La2Cu2P3 [C2/m] by r²SCAN -> intraband plasma frequency 0.37 eV, root-mean-square Fermi velocity 2.11 ×10⁵ m/s, λ × ρ0 838 ×10⁻¹⁶ Ω m², min. plasma freq. 0.25 eV, maximum plasma frequency 0.45 eV, ρ × λ (best axis) 561 ×10⁻¹⁶ Ω m²
SrAu2Bi4 [Cmmm] by r2SCAN+rVV10 -> intraband plasma frequency 4.48 eV, root-mean-square Fermi velocity 7.51 ×10⁵ m/s, λ × ρ0 20.3 ×10⁻¹⁶ Ω m², min. plasma freq. 3.48 eV, maximum plasma frequency 4.98 eV, ρ × λ (best axis) 17.1 ×10⁻¹⁶ Ω m²
NdYbSe3 [Cmcm] by r2SCAN+rVV10 -> intraband plasma frequency 0.61 eV, root-mean-square Fermi velocity 1.32 ×10⁵ m/s, λ × ρ0 250 ×10⁻¹⁶ Ω m², min. plasma freq. 0.46 eV, maximum plasma frequency 0.75 eV, ρ × λ (best axis) 193 ×10⁻¹⁶ Ω m²
GaIn2Y [P4/mmm] by r²SCAN -> intraband plasma frequency 6.33 eV, root-mean-square Fermi velocity 9.04 ×10⁵ m/s, λ × ρ0 11.9 ×10⁻¹⁶ Ω m², min. plasma freq. 5.65 eV, maximum plasma frequency 6.64 eV, ρ × λ (best axis) 11.0 ×10⁻¹⁶ Ω m²
BaSr3Zn [Pm-3m] by r²SCAN -> intraband plasma frequency 1.98 eV, root-mean-square Fermi velocity 3.91 ×10⁵ m/s, λ × ρ0 52.5 ×10⁻¹⁶ Ω m², transport spin polarisation 96 %
PtPd3Si4 [Pm] by r²SCAN -> intraband plasma frequency 5.16 eV, root-mean-square Fermi velocity 7.88 ×10⁵ m/s, λ × ρ0 15.0 ×10⁻¹⁶ Ω m², min. plasma freq. 4.65 eV, maximum plasma frequency 5.71 eV, ρ × λ (best axis) 11.9 ×10⁻¹⁶ Ω m²
GaPt3Fe [C2/c] by r²SCAN -> intraband plasma frequency 4.81 eV, root-mean-square Fermi velocity 5.57 ×10⁵ m/s, λ × ρ0 14.1 ×10⁻¹⁶ Ω m², min. plasma freq. 4.27 eV, maximum plasma frequency 5.46 eV, ρ × λ (best axis) 11.2 ×10⁻¹⁶ Ω m²
PtIrLa [Imma] by r²SCAN -> intraband plasma frequency 3.74 eV, root-mean-square Fermi velocity 4.07 ×10⁵ m/s, λ × ρ0 15.0 ×10⁻¹⁶ Ω m², min. plasma freq. 3.57 eV, maximum plasma frequency 3.99 eV, ρ × λ (best axis) 13.8 ×10⁻¹⁶ Ω m²
InAg8 [I4/mmm] by r²SCAN -> intraband plasma frequency 7.76 eV, root-mean-square Fermi velocity 12.3 ×10⁵ m/s, λ × ρ0 10.4 ×10⁻¹⁶ Ω m², min. plasma freq. 7.64 eV, maximum plasma frequency 8.00 eV, ρ × λ (best axis) 9.63 ×10⁻¹⁶ Ω m²
ordered CaHg0.75Cd0.25 [R-3m] by r²SCAN -> intraband plasma frequency 6.06 eV, root-mean-square Fermi velocity 8.28 ×10⁵ m/s, λ × ρ0 11.6 ×10⁻¹⁶ Ω m², min. plasma freq. 5.99 eV, maximum plasma frequency 6.09 eV, ρ × λ (best axis) 11.5 ×10⁻¹⁶ Ω m²
In2Ag4MgSr [R-3m] by r²SCAN -> intraband plasma frequency 5.82 eV, root-mean-square Fermi velocity 9.20 ×10⁵ m/s, λ × ρ0 14.0 ×10⁻¹⁶ Ω m², min. plasma freq. 4.49 eV, maximum plasma frequency 6.38 eV, ρ × λ (best axis) 12.0 ×10⁻¹⁶ Ω m²
PdScGe [Pnma] by r²SCAN -> intraband plasma frequency 3.18 eV, root-mean-square Fermi velocity 3.47 ×10⁵ m/s, λ × ρ0 17.8 ×10⁻¹⁶ Ω m², min. plasma freq. 2.58 eV, maximum plasma frequency 4.04 eV, ρ × λ (best axis) 10.5 ×10⁻¹⁶ Ω m²
Zn2Ir3Hf [Cmmm] by r²SCAN -> intraband plasma frequency 4.60 eV, root-mean-square Fermi velocity 8.08 ×10⁵ m/s, λ × ρ0 19.2 ×10⁻¹⁶ Ω m², min. plasma freq. 4.27 eV, maximum plasma frequency 4.93 eV, ρ × λ (best axis) 17.0 ×10⁻¹⁶ Ω m²
Ni4MgCa2As3 [P-4m2] by r²SCAN -> intraband plasma frequency 3.82 eV, root-mean-square Fermi velocity 4.07 ×10⁵ m/s, λ × ρ0 14.2 ×10⁻¹⁶ Ω m², min. plasma freq. 3.81 eV, maximum plasma frequency 3.83 eV, ρ × λ (best axis) 13.4 ×10⁻¹⁶ Ω m²
In8Ga3Bi2 [C2/m] by r²SCAN -> intraband plasma frequency 5.48 eV, root-mean-square Fermi velocity 8.62 ×10⁵ m/s, λ × ρ0 15.2 ×10⁻¹⁶ Ω m², min. plasma freq. 5.24 eV, maximum plasma frequency 5.86 eV, ρ × λ (best axis) 13.9 ×10⁻¹⁶ Ω m²
Bi3Au2 [C2/c] by r2SCAN+rVV10 -> intraband plasma frequency 4.73 eV, root-mean-square Fermi velocity 7.42 ×10⁵ m/s, λ × ρ0 17.8 ×10⁻¹⁶ Ω m², min. plasma freq. 4.36 eV, maximum plasma frequency 5.33 eV, ρ × λ (best axis) 14.4 ×10⁻¹⁶ Ω m²
ordered CaMg0.75Zn0.25 [P4/mmm] by r²SCAN -> intraband plasma frequency 5.21 eV, root-mean-square Fermi velocity 6.44 ×10⁵ m/s, λ × ρ0 12.7 ×10⁻¹⁶ Ω m², min. plasma freq. 5.18 eV, maximum plasma frequency 5.26 eV, ρ × λ (best axis) 12.6 ×10⁻¹⁶ Ω m²
RhNi3Sr2Sb4 [P-4m2] by r²SCAN -> intraband plasma frequency 3.79 eV, root-mean-square Fermi velocity 4.23 ×10⁵ m/s, λ × ρ0 15.7 ×10⁻¹⁶ Ω m², min. plasma freq. 2.06 eV, maximum plasma frequency 4.40 eV, ρ × λ (best axis) 11.8 ×10⁻¹⁶ Ω m²
CrGaBiO5 [C2/c] by r2SCAN+U -> intraband plasma frequency 1.27 eV, root-mean-square Fermi velocity 2.14 ×10⁵ m/s, λ × ρ0 70.4 ×10⁻¹⁶ Ω m², min. plasma freq. 0.61 eV, maximum plasma frequency 1.80 eV, ρ × λ (best axis) 37.8 ×10⁻¹⁶ Ω m²
CaNi6P4 [P-6m2] by r²SCAN -> intraband plasma frequency 3.56 eV, root-mean-square Fermi velocity 3.54 ×10⁵ m/s, λ × ρ0 14.3 ×10⁻¹⁶ Ω m², min. plasma freq. 3.35 eV, maximum plasma frequency 3.93 eV, ρ × λ (best axis) 11.6 ×10⁻¹⁶ Ω m²
Zn2Y [Fd-3m] by r²SCAN -> intraband plasma frequency 4.16 eV, root-mean-square Fermi velocity 4.96 ×10⁵ m/s, λ × ρ0 14.8 ×10⁻¹⁶ Ω m²
CuPd8Sr3 [R3m] by r²SCAN -> intraband plasma frequency 2.91 eV, root-mean-square Fermi velocity 3.48 ×10⁵ m/s, λ × ρ0 21.5 ×10⁻¹⁶ Ω m², min. plasma freq. 2.61 eV, maximum plasma frequency 3.06 eV, ρ × λ (best axis) 20.2 ×10⁻¹⁶ Ω m²
W2Mn3Fe [R-3m] by r²SCAN -> intraband plasma frequency 1.65 eV, root-mean-square Fermi velocity 1.40 ×10⁵ m/s, λ × ρ0 27.3 ×10⁻¹⁶ Ω m², min. plasma freq. 1.63 eV, maximum plasma frequency 1.68 eV, ρ × λ (best axis) 26.8 ×10⁻¹⁶ Ω m²
ScGa2Ge [P4/mmm] by r²SCAN -> intraband plasma frequency 7.07 eV, root-mean-square Fermi velocity 9.48 ×10⁵ m/s, λ × ρ0 10.3 ×10⁻¹⁶ Ω m², min. plasma freq. 6.99 eV, maximum plasma frequency 7.25 eV, ρ × λ (best axis) 9.90 ×10⁻¹⁶ Ω m²